DFT results

[r2SCAN+rVV10] K2OsCOBr5 (space group Pnma), (001) surface, ending in O over Br, C, Br, Br and 2 K, from the bulk band edges: surface electron affinity = 5.49 eV
[r2SCAN] LiVRhGa (space group F-43m): nearest neighbours (Li–Ga) = 2.56 Å, nearest neighbours (Li–V) = 2.56 Å, nearest neighbours (V–Rh) = 2.56 Å
[r2SCAN+rVV10 with HSE06 band edges] Ca₆Bi₂AsP (space group P2₁/c), missing calcium atom, 4e site at (0.36, 0.2, 0.05), most favorable growth conditions for the defect: formation energy with Fermi level at valence band top (charge +3) = 1.75 eV, formation energy with Fermi level at valence band top (charge +2) = 1.76 eV, formation energy with Fermi level at valence band top (charge +1) = 2.63 eV, formation energy with Fermi level at valence band top (charge 0) = 2.70 eV, formation energy with Fermi level at valence band top (charge -1) = 2.99 eV, formation energy with Fermi level at valence band top (charge -2) = 3.51 eV
[r2SCAN] ScMg₂Au₄Zn (space group R3̄m): unscreened plasma energy of free electrons = 5.88 eV, least unscreened plasma energy over polarisations = 5.81 eV, lowest plasmon = 10.31 eV, plasmonic quality −ε1/ε2 at 633 nm = 0.88, sunlight absorbed by an opaque piece = 26 %, daylight through a 10 nm film = 26 %
[r2SCAN] YSc2RhAl3Si2 (space group Amm2): electrons per atom (filled shells, Al 3p) = 2.2, band centre from the Fermi level (filled shells, Al 3p) = -3.74 eV, electrons per atom (filled shells, Si 3p) = 3.1, band centre from the Fermi level (filled shells, Si 3p) = -3.25 eV
[r2SCAN] Cu4Sn3Bi (space group Pmm2), Sb substituting for Sn (site 3 of 3), 16.7% Sb: density of states within about 0.4 eV of the Fermi level = 0.342 states/eV per atom
[r2SCAN] Pb2TiO(SeO3)2ClF (space group P21): electrons per atom (filled shells, Se 4p) = 2.1, band centre from the valence band top (filled shells, Se 4p) = -4.80 eV, electrons per atom (filled shells, Cl 3p) = 5.5, band centre from the valence band top (filled shells, Cl 3p) = -1.47 eV, electrons per atom (filled shells, O 2p) = 4.9, band centre from the valence band top (filled shells, O 2p) = -2.70 eV
[r2SCAN+rVV10] monoclinic HfO₂(111̄) grown on pyrite-type RuTe₂(100): work of separation = 0.394 J/m², shortest distance across = 2.53 Å, interface dipole = 0.109 eV